Simulation summary

Calculations on MgP2O6 (magnesium metaphosphate) (space group P-31m, no. 162) with HSE yield a conventional cell volume of 77.29 Å³ and a number of formula units Z of 1.
Calculations on SbTaC2 (space group P3m1, no. 156) with PBE+D3(BJ) yield a conventional cell volume (Z = 3) of 203.0 Å³.
With r²SCAN, we obtain for AgAl7 (space group P-1, no. 2) a conventional cell volume (Z = 1) of 129.6 Å³.
Calculations on zircon-type ScAsO4 (space group I41/amd) with r2SCAN+rVV10 yield a conventional cell volume (Z = 4) of 274.6 Å³ and a volume per atom of 11.44 Å³.
With PET-OMAD-S (machine-learned potential), we obtain for Pt4InSn7 (space group P-43m, no. 215) a conventional cell volume of 266.2 Å³ and a number of atoms in the cell of 12.
Calculations on MgCu2Ga3 (space group Immm, no. 71) with r²SCAN yield a conventional cell volume of 372.7 Å³ and a number of atoms in the cell of 24.
Calculations on LiBaIr (space group P-6m2, no. 187) with r²SCAN yield a conventional cell volume of 70.50 Å³ and a number of atoms in the cell of 3.
Calculations on Y2TaS5 (space group P-1, no. 2) with r2SCAN+rVV10 yield a conventional cell volume of 1496 Å³, a number of formula units Z of 8 and a volume per atom of 23.38 Å³.